Simulation summary

crystal	space group	case	method	remark	result
Mg0.25Zn0.75O/Mg0.125Zn0.875O on Mg0.25Zn0.75O(0001)	-	-	HSE06 + spin-orbit coupling	-	conduction band offset ΔE$_c$ (positive if lower in Mg$_{0.25}$Zn$_{0.75}$O) -0.192 eV; calculated energy gap of Mg$_{0.25}$Zn$_{0.75}$O 3.037 eV; calculated energy gap of Mg$_{0.125}$Zn$_{0.875}$O 2.743 eV
ZnIn$_3$AsSe$_4$	P1, No. 1	-	r2SCAN + spin-orbit coupling	-	carrier concentration n = p in the undoped material at 600 K 1.6e+14 cm⁻³; carrier concentration n = p in the undoped material at 900 K 1.6e+16 cm⁻³
Ba$_2$OS	Pmn2$_1$, No. 31	-	r2SCAN+rVV10 and r2SCAN	-	α$_e$ 2.37; binding energy of the electron polaron 95 meV; polaron-renormalized electron effective mass 0.83 m_e; dimensionless Fröhlich hole–phonon coupling constant 3.51; h⁺ polaron binding energy 144 meV
Zn$_5$STe$_4$	R3m, No. 160	applied [11-20]–[0001] shear of +1.12%	r2SCAN	-	minimum optical phonon frequency ω$_{min}$ at the Γ point (imaginary modes negative) 31.64 cm^-1
Tl$_6$SBr$_4$	P4/mnc, No. 128	Pb replacing Tl (PbTl) (site 1 of 2), 1 out of 24	PBEsol	doubtful	M$_{tot}$ per cell 0.464 Bohr magnetons; largest local magnetic moment (spin contribution) 0.033 Bohr magnetons
Ca$_2$Al$_2$Hf$_2$O$_9$	Pbcn, No. 60	Li replacing Ca (LiCa), at the chemical potential limit most favorable to the defect	r2SCAN with HSE06 band edges	further charges may be stable	defect formation energy at the valence band maximum (q = +1) 2.91 eV; defect formation energy at the valence band maximum (q = 0) 2.15 eV; defect formation energy at the valence band maximum (q = -1) 3.69 eV
Cu2GeTe2S	Imm2	(100) surface	r2SCAN	-	vacuum work function 5.22 eV
Li$_5$BiO$_5$	C2/m, No. 12	-	r2SCAN	-	heat of formation -1.77 eV per atom
Fm-3m Rb2Te(110) on Ia-3d Y3Al5O12(110)	-	-	r2SCAN+rVV10 with HSE06 band edges	-	valence band offset ΔE$_v$ (positive if lower in Y$_3$Al$_5$O$_{12}$) 2.43 eV; conduction band offset ΔE$_c$ (positive if lower in Y$_3$Al$_5$O$_{12}$) -1.29 eV
ScCo$_4$Zn	F-43m, No. 216	neutral vacant Zn site (VZn), pure-element reservoirs, 24-atom supercell	PET-OMat-S (machine-learned potential)	-	defect formation enthalpy ΔH$_f$ 2.21 eV
KNaNdTaO$_5$	P4/nmm, No. 129	Na-on-K antisite (NaK)	r2SCAN with HSE06 band edges	-	ZPL position for electron capture by a center of charge +1 3.98 eV; lattice reorganization energy λ (e⁻ capture, initial q = +1) 1.75 eV; mean energy of the phonons coupled to electron capture by a center of charge +1 48 meV; Huang–Rhys factor S (lower bound, electron capture, q = +1) 36.2; configuration-coordinate crossing-point barrier for electron capture by the +1 charge state 0.71 eV; luminescence band maximum for radiative capture of an electron by the defect with charge +1 2.23 eV
LiCa$_2$NiN$_2$	Pmmm, No. 47	-	r2SCAN	-	crystal density 3.25 g/cm^3; energy relative to the most stable decomposition products 36 meV/atom; cohesive energy 4.07 eV per atom; electronic DOS g(E$_F$) 0.19 per eV per atom